Computed values

With HSE, we obtain for the gallium tantalate(1 0 0) surface (C2/m) (slab thickness = 18.0 Å) a surface electron affinity of 2.3 eV.

With HSE, we obtain for the K2 Se3 Sn1(1 1 0) surface (P1̄) (K termination above Se, from the bulk band edges) a surface electron affinity of 2.6 eV.

Calculations on the Ag1 Ba3 Bi1 O6(011̄2) surface (R3̄c) (half a layer of Bi termination above O, from the bulk band edges) with r²SCAN yield a surface electron affinity of 2.6 eV.

With r2SCAN+rVV10, we obtain for the Ag2 Si1 Te3(1 1 1̄) surface (Cc) (Te termination above Te and Si, from the bulk band edges) a surface electron affinity of 4.2 eV.

With HSE, we obtain for the Cu1 F11 Na1 Zr2(0 1 0) surface (P1̄) (half a layer of CuF₂ termination above F, from the bulk band edges) a surface electron affinity of 4.7 eV.

With r2SCAN+D3(BJ), we obtain for an atomically thin sheet of Bi2 I2 S1 Se1 (remark: doubtful) an electron affinity of 4.4 eV.

Calculations on the bismuth(III) sulfate(0 0 1) surface (C2/c) (Bi termination above O, from the bulk band edges) with HSE yield a surface electron affinity of 2.1 eV.

Calculations on an atomically thin sheet of Mo1 S3 Se1 W1 (uniaxially strained in-plane by +2%, normal to a shortest lattice vector, remaining dimensions unchanged) with r²SCAN (remark: doubtful) yield an electron affinity of 4.5 eV.

With HSE, we obtain for the C₂H₄LiO₅P(0 0 1) surface (P2₁/c) (H termination above LiO, from the bulk band edges) a surface electron affinity of 1.1 eV.

With r2SCAN+U, we obtain for the beta-nickel oxalate(0 1 0) surface (2 O termination above C, from the bulk band edges) a surface electron affinity of 4.7 eV.

Calculations on the apatite-type Sr₅(AsO₄)₃F(0001) surface (half a layer of Sr termination above 3 O, from the bulk band edges) with HSE yield a surface electron affinity of 0.9 eV.

Calculations on the Cu1 La2 Sc1 Te5(0 0 1) surface (Cmc2₁) (half a layer of La termination above Te, from the bulk band edges) with HSE yield a surface electron affinity of 3.5 eV.

Calculations on the copper indium telluride(1 0 0) surface (Pmn2₁) (slab thickness = 6.6 Å) with HISS+SOC yield a surface electron affinity of 4.1 eV.

Calculations on the Ba1 Fe2 Se3(1 0 0) surface (Pm) (Se termination above Ba, Se and 2 Fe, from the bulk band edges) with r2SCAN+rVV10 yield a surface electron affinity of 3.9 eV.

With HSE, we obtain for the Ba1 Cu2 Ge2 O7(0 0 1) surface (Pnma) (2 O termination above 2 Cu, from the bulk band edges) a surface electron affinity of 2.9 eV.

With N12-SX, we obtain for the Al4 As1 Ga1 P4(1 0 0) surface (Imm2) (slab thickness = 7.8 Å) a surface electron affinity of 4.0 eV.

With GGA-PBEsol, we obtain for the Ca2 Sr1 Te3(112̄0) surface (P3̄m1) (slab thickness = 13.6 Å) a surface electron affinity of 2.9 eV.

With HSEsol, we obtain for a sheet of Zr2S3Se (Pmn21) (1 layer) a surface electron affinity of 5.2 eV.

Calculations on the Mg2 O7 Ta2(0 1 0) surface (P1̄) (slab thickness = 10.3 Å) with HSE yield a surface electron affinity of 2.0 eV.

Calculations on the zircon-type scandium arsenate(1 0 1) surface (I4₁/amd) (Sc termination above 2 O, from the bulk band edges) with r²SCAN yield a surface electron affinity of 2.2 eV.

With HSE, we obtain for the (101̄1) face of manganese(II) hexacyanoferrate(II) (P3̄1m) (half a layer of N termination above C, half a layer of N and MnC, from the bulk band edges) a surface electron affinity of 4.6 eV.

With GGA-PBEsol, we obtain for the Cd1 Cu2 S2 Si1 Te2(1 1 0) surface (Fmm2) (slab thickness = 5.8 Å) a surface electron affinity of 4.9 eV.

Calculations on the (10-11) surface of Li2ZrF6 (P-31m) (12.6 Å film) with HISS yield a surface electron affinity of 2.5 eV.

Calculations on the (100) surface of Si2GeSn (Ama2) (6.0 Å film, hydrogen-capped) with TPSS yield a surface electron affinity of 3.4 eV.

With AM05, we obtain for the K1 Sc1 Se1 Te1(112̄0) surface (R3m) (slab thickness = 8.2 Å) a surface electron affinity of 2.7 eV.

Calculations on the silver pyrosulfate(0 0 1) surface (P1̄) (half a layer of O termination above half a layer of O and S, from the bulk band edges) with r²SCAN yield a surface electron affinity of 4.8 eV.

Calculations on the As5 Cs3 O9(112̄0) surface (P31m) (As termination above O, from the bulk band edges) with r²SCAN yield a surface electron affinity of 2.3 eV.

With r²SCAN, we obtain for the Cu3 Se2 Te2 V1(1 1 0) surface (Cmm2) (half a layer of Cu termination above Te, from the bulk band edges) a surface electron affinity of 3.6 eV.

With HSE, we obtain for the barium tritelluride(1 1 0) surface (P4̄2₁m) (half a layer of Ba termination above Te, from the bulk band edges) a surface electron affinity of 2.1 eV.

Calculations on the La2 Mo1 O6(1 0 2) surface (I4̄2m) (O (out of LaO) termination above La (out of LaO) and O, from the bulk band edges) with r²SCAN yield a surface electron affinity of 2.5 eV.

Calculations on an atomically thin sheet of In8 S2 Se5 Te1 (Pm) (1 monolayer) with r2SCAN+D3(BJ) (remark: doubtful) yield a surface electron affinity of 4.1 eV.

With r²SCAN, we obtain for the Ag1 Cd2 Ga1 S4(1 1 0) surface (I4̄2m) (AgGaS₂ termination above S, from the bulk band edges) a surface electron affinity of 4.7 eV.